DFT results

According to DFT (r2SCAN), Ni2PtCoSi4 in Pmm2 (remark: doubtful: it includes the strain energy of another functional's geometry) has a ΔHf of -0.42 eV atom⁻¹.
At the DFT (LDA) level, WGe5C6 in C222 (remark: doubtful: it includes the strain energy of another functional's geometry) shows a ΔHf of 0.63 eV atom⁻¹.